orthorhombic Al₂PAsO₈ in No. 65 by DFT (r2SCAN) => unit cell volume (24 atoms) 203.6 Å³, volume per atom 8.482 Å³